- Ta₂TlRb₃S₂Br₁₀ in Pmm2, no. 25: DFT-PBEsol cell volume V (Z = 1) 553.3 Å³, volume per atom 30.74 Å³
- CdPb₄STe₄ in R-3m, no. 166: TM volume of the conventional unit cell (hexagonal axes, Z = 3) 922.2 Å³
- Al₅GaO₉ in P3c1, no. 158: DFT (r2SCAN) conventional cell volume (Z = 2) 260.4 Å³, volume per atom 8.680 Å³
- ScFe₄Mn₄Y₃O₁₆ in P1, no. 1: DFT (r2SCAN) unit cell volume (28 atoms) 345.8 Å³